Calculated properties

r2SCAN+rVV10 predicts that Rb4Bi3SbSe8 (R-3m) has a mean Bader charge on rubidium atoms of 0.78 e, a mean Bader charge on bismuth atoms of 1.19 e, a mean Bader charge on antimony atoms of 1.08 e and a mean Bader charge on selenium atoms of -0.97 e.
DFT-r2SCAN predicts that LaCoInGaBi (Pmm2) (2/2 SL) has a bulk modulus B of 69 GPa.
SCAN+rVV10 predicts that GeSbTe3 (P21/m) (+2.25% shear, axes [010] and [100]) (remark: doubtful) has a near-Fermi-level density of states (DOS, window half-width ≈ 0.2 eV) of 0.541 states/eV per atom.
DFT-r2SCAN predicts that Sc2Si4O11 (P21/c) has an average volume per atom of 11.4 Å³ per atom.